{"compound": "Li2ZnSi", "space_group": "F-43m, cubic", "method": "rSCAN", "unit cell volume [Å³]": 217.3, "number of formula units Z": 4, "volume per atom [Å³]": 13.58}
{"compound": "CuCd(SeO3)2", "space_group": "P21/c", "method": "rVV10", "unit cell volume (Z = 4) [Å³]": 584.8, "volume per atom [Å³]": 14.62}
{"compound": "Sc3Co4Cu", "space_group": "R-3m", "method": "GGA-PBEsol", "unit cell volume (hexagonal axes, Z = 3) [Å³]": 321.7}
{"compound": "ScCuIn", "space_group": "P63/mmc, hexagonal", "method": "vdW-DF-C09", "unit cell volume (Z = 2) [Å³]": 108.8}
{"compound": "La2NBr", "space_group": "R-3m", "method": "r2SCAN+rVV10", "unit cell volume (hexagonal axes) [Å³]": 276.7, "number of atoms in the cell": 12}
{"compound": "Rb2K2BeAs2", "space_group": "R-3m, rhombohedral", "method": "PBE0", "unit cell volume (hexagonal axes, 21 atoms) [Å³]": 773.8}
{"compound": "CrMoN2", "space_group": "Pmm2, orthorhombic", "method": "RPBE", "unit cell volume (Z = 1) [Å³]": 37.48, "volume per atom [Å³]": 9.370}
{"compound": "Mg3Cu3Bi4", "space_group": "P-43m, cubic", "method": "GGA-PBE", "unit cell volume (Z = 1) [Å³]": 274.8}